Simulation summary

| formula | symmetry | theory | total magnetic moment [μB per formula unit] |
|---|---|---|---|
| α-Li3BN2 | - | r2SCAN+rVV10 | 0.00 |
| CaHf3N4 | R-3m | DFT-r2SCAN | 0.00 |